DFT (PBEsol) run on As2SnTeSe4 in P1 (remark: doubtful) finished: hole conductivity effective mass (directional harmonic mean) = 0.480 m_e
DFT (LDA) run on ZnRh5, slab cut parallel to the (101) plane, approximately 10 Å thick, {331} in cubic notation, with cobalt replacing the outermost rhodium finished: theoretical bandgap energy = 0.00 eV
r2SCAN+U run on NiKP3O9 in #146, temp. 300 K finished: cubic force at classical thermal amplitudes (% of harmonic) = 13, percent of heat-carrying phonon scattering due to four-phonon processes = 10, percentage of lattice thermal conductivity from wave-like tunnelling = 7
DFT (PBEsol) run on AuRbSeS2 in #15, (010) face, d_slab = 12.4 Å finished: specific surface energy = 0.09 J/m²